Computed values

Sr2ZnP2 (space group Ibam)
functional: r2SCAN, with polar phonons by Feynman's polaron
m_p* (large electron polaron): 0.795 mₑ

Be2N2Zn (space group R-3m)
functional: DFT (r2SCAN)
m_p* (large electron polaron): 0.459 mₑ
m_pol* (large hole polaron): 1.442 mₑ
Fröhlich α_e: 0.69
large-polaron binding energy E_p (electrons): 51.9 meV
hole Fröhlich coupling constant α: 1.07
binding energy of the large hole polaron: 82.6 meV

KSe2Y (space group R-3m)
functional: r2SCAN+rVV10
m_p* (large electron polaron): 0.794 mₑ
Fröhlich α_e: 1.84
large-polaron binding energy E_p (electrons): 52.7 meV
hole Fröhlich coupling constant α: 1.96
binding energy of the large hole polaron: 56.0 meV
mode-averaged longitudinal polar-optical phonon energy: 28 meV